First-principles data

NiIrCl6 (nickel iridium chloride) [P-31c] / r²SCAN+rVV10 / total magnetization 1.00 μB per formula unit
Mg2Fe3Ga intermetallic [R-3m] / r²SCAN (remark: another spin order may be lower) / total magnetization 7.25 μB per formula unit
K5Nb12O32 (potassium niobium oxide) [P2/m] / r²SCAN / total magnetization 0.00 μB per formula unit
MgFe(SO4)2 [C2/m] / r²SCAN+U / total magnetization 4.00 μB per formula unit
HfMn2B4 (hafnium manganese boride) [Immm] / r²SCAN / total magnetization 4.80 μB per formula unit
HfCo5 intermetallic [Cmmm] / r²SCAN+rVV10 / total magnetization 6.97 μB per formula unit
Sc4GaS3 (scandium gallium sulfide) [Cmmm] / r²SCAN / total magnetization 0.00 μB per formula unit
PbNi(SeO3)2 [Pnma] / r²SCAN+U / total magnetization 0.00 μB per formula unit